First-principles data

With rev-vdW-DF2, we obtain for In3B3N4As2 (space group Amm2) (using the Ga3B3N4As2 cell parameters) (remark: doubtful: the result may have an error that comes from the set-up or the analysis) a reflectivity at 589 nm of 18.40 %, a refractive index n (λ = 589 nm) of 2.422 and an extinction coefficient κ (λ = 589 nm) of 0.403.